| Crystal | Space group | Method | Imaginary part of the dielectric constant due to interband transitions at 0.5 eV | Imaginary part of the dielectric constant due to interband transitions at 0.75 eV | Imaginary part of the dielectric constant due to interband transitions at 1 eV | Imaginary part of the dielectric constant due to interband transitions at 1.25 eV | Imaginary part of the dielectric constant due to interband transitions at 1.5 eV | Imaginary part of the dielectric constant due to interband transitions at 2 eV |
|---|---|---|---|---|---|---|---|---|
| Pt$_3$SrZn$_2$ | P6/mmm | DFT-r2SCAN | 38 | 16 | 23 | 23 | 16 | 19 |